Calculated properties

Formula  Space group  Functional  Shear modulus (Hill average) [GPa]  Young's modulus (Hill average) [GPa]  Poisson's ratio (Hill average)  Longitudinal speed of sound in a polycrystal [km/s]  Transverse speed of sound in a polycrystal [km/s]  Elastic Debye temperature [K]
AgAl5  P2/m, no. 10  MACE-MPA-0 (machine-learned potential)  21.89  60.29  0.377  5.234  2.326  306.3